C14H12F2N6O2S (No. 2) by r²SCAN+rVV10 shifted to the HSE06 gap => onset of direct absorption at 1 per μm 3.84 eV, computed onset above band gap 0.06 eV, onset of direct absorption at 10 per μm 4.73 eV, direct absorption at 589 nm 0.00 per μm, efficiency of an ideal solar cell 0.5 μm thick by direct absorption 0.2 %
Mg2Mn(PO4)2 (P21/c) by r²SCAN+U shifted to the HSE06 gap => onset of direct absorption at 1 per μm 6.30 eV, computed onset above band gap 1.13 eV, onset of direct absorption at 10 per μm 8.20 eV, direct absorption at 589 nm 0.00 per μm, efficiency of an ideal solar cell 0.5 μm thick by direct absorption 0.0 %
calcite LuBO3 (No. 167) by r²SCAN shifted to the HSE06 gap => onset of direct absorption at 1 per μm 7.41 eV, computed onset above band gap 0.41 eV, onset of direct absorption at 10 per μm 8.19 eV, direct absorption at 589 nm 0.00 per μm, efficiency of an ideal solar cell 0.5 μm thick by direct absorption 0.0 %
RbSrTaS4 (No. 11) by r²SCAN+rVV10 shifted to the HSE06 gap => onset of direct absorption at 1 per μm 3.74 eV, computed onset above band gap 0.29 eV, onset of direct absorption at 10 per μm 3.90 eV, direct absorption at 589 nm 0.00 per μm, efficiency of an ideal solar cell 0.5 μm thick by direct absorption 0.5 %